DFT results

Formula; Symmetry; System; Theory; Remark; Result
tetragonal PS₄Y; No. 142; Zr substitutional on Y (ZrY), site at 0 0.25 0.38, multiplicity 8, Wyckoff letter a; r2SCAN with HSE06 band edges; -; emission width at 300 K (hole capture at charge 0) 0.41 eV
orthorhombic BaCaMgPSb; No. 36; Mg vacancy (VMg); r2SCAN+rVV10 with HSE06 band edges; further charges may be stable; emission width at 300 K (electron capture at charge +2) 0.31 eV
InTa(PO4)2(SO4); Cc; Mg on In's site; r2SCAN with HSE06 band edges; further charges may be stable; emission width at 300 K (electron capture at charge 0) 0.85 eV
CuAu-type In₀.₅Ga₀.₅P; -; antisite P on the In sublattice (PIn); DD-RSH-CAM; -; emission width at 300 K (hole capture at charge +1) 0.32 eV
trigonal Bi₂Mg₄O₉; No. 165; Li substitutional on Mg (LiMg), 4d site at (1/3, 2/3, 0.31); r2SCAN with HSE06 band edges; -; emission width at 300 K (electron capture at charge 0) 0.57 eV
monoclinic B₂O₆TiZn; No. 14; Al substitutional on Ti (AlTi); r2SCAN with HSE06 band edges; further charges may be stable; emission width at 300 K (electron capture at charge 0) 0.78 eV
orthorhombic Ba₂O₄Si; -; N substitutional on O (NO), 4c position, (x, y, z) = (0.49, 0.25, 0.58); r2SCAN with HSE06 band edges; -; emission width at 300 K (electron capture at charge 0) 0.70 eV
cubic Dy₂O₃; No. 206; Zr substitutional on Dy (ZrDy), site at 0 0 0, multiplicity 8, Wyckoff letter a; r2SCAN with HSE06 band edges; further charges may be stable; emission width at 300 K (hole capture at charge 0) 0.65 eV
hexagonal SSeW; No. 187; S vacancy (VS); r2SCAN+rVV10 with HSE06 band edges; -; emission width at 300 K (hole capture at charge -1) 0.17 eV
cubic ordered AlSb₀.₂₅As₀.₇₅; No. 215; antisite Sb on the Al sublattice (SbAl); r2SCAN+rVV10 with HSE06 band edges; -; emission width at 300 K (electron capture at charge +2) 0.27 eV
brownmillerite Ba₂In₂O₅; -; Mg substitutional on In (MgIn), 4b site (0.25, 0.56, 0.03); r2SCAN with HSE06 band edges; further charges may be stable; emission width at 300 K (electron capture at charge 0) 0.57 eV
tetragonal Ba₃S₅Ti; No. 140; native S interstitial (Sᵢ); r2SCAN+rVV10 with HSE06 band edges; -; emission width at 300 K (hole capture at charge -2) 0.53 eV
BeGeN2; Pna21; O on N's site, site 4a at 0.07 0.12 0.37; r2SCAN with HSE06 band edges; -; emission width at 300 K (hole capture at charge -1) 0.72 eV
cubic Y2O3; Ia-3; Mg on Y's site, site 24d at 0.28 0 0.25; r2SCAN with HSE06 band edges; further charges may be stable; emission width at 300 K (electron capture at charge 0) 0.64 eV
cubic Na₃O₃Sb; No. 217; Te substitutional on Sb (TeSb); r2SCAN with HSE06 band edges; -; emission width at 300 K (hole capture at charge 0) 0.57 eV
2H-Se₂W; -; Ni in an interstitial position (Niᵢ); DFT-HSE06; further charges may be stable; emission width at 300 K (electron capture at charge +1) 0.22 eV
heidornite (B₅Ca₃ClH₂Na₂O₁₈S₂); -; Be substitutional on B (BeB), at (0, 0.81, 0.25) on a 4e lattice site; r2SCAN with HSE06 band edges; further charges may be stable; emission width at 300 K (electron capture at charge 0) 0.94 eV
double perovskite O₆SbSr₂Y; -; Y vacancy (VY); r2SCAN with HSE06 band edges; -; emission width at 300 K (electron capture at charge -2) 0.71 eV
monoclinic AsCa₆PSb₂; No. 14; Sb vacancy (VSb); r2SCAN+rVV10 with HSE06 band edges; -; emission width at 300 K (electron capture at charge +2) 0.31 eV
monoclinic Ba₂LiN₄Re; No. 11; Mo substitutional on Re (MoRe); r2SCAN with HSE06 band edges; -; emission width at 300 K (electron capture at charge 0) 0.45 eV
tetragonal AlPS₄; No. 112; Cl substitutional on S (ClS); r2SCAN+rVV10 with HSE06 band edges; -; emission width at 300 K (hole capture at charge -1) 0.49 eV
3C-SiC; F-43m; La on Si's site; r2SCAN with HSE06 band edges; -; emission width at 300 K (hole capture at charge -1) 0.39 eV
monoclinic CaO₂₁P₆Ta₂; No. 12; Cl substitutional on O (ClO), Wyckoff site 4i, x = 0.28, y = 0, z = 0.46; r2SCAN with HSE06 band edges; further charges may be stable; emission width at 300 K (hole capture at charge 0) 0.77 eV
wurtzite-derived Mg₂N₃Sb; -; Sb vacancy (VSb); r2SCAN with HSE06 band edges; -; emission width at 300 K (electron capture at charge +2) 0.48 eV